Calculated properties

* monoclinic Co5Ni2 (space group C2/m): r2SCAN magnetic moment 10.54 μB per formula unit